DFT results

With PBEsol+SOC, we obtain for a Ba2Cd(110) slab in No. 139 (11.9 Å film) a WF of 2.53 eV.

With r²SCAN, we obtain for a Sc4Sb3Se(110) slab in No. 65 (outermost layer a half-occupied layer of SbSe, subsurface 2 Sc) a WF of 4.71 eV.

Calculations on an AgTe2Se(110) slab in No. 107 (outermost layer AgTe2Se, subsurface AgTe2Se) with r2SCAN+rVV10 yield a WF of 4.98 eV.

With HSE12s, we obtain for the (100) surface of CaScTaIr2 in I-4m2 (4.3 Å film) a WF of 3.30 eV.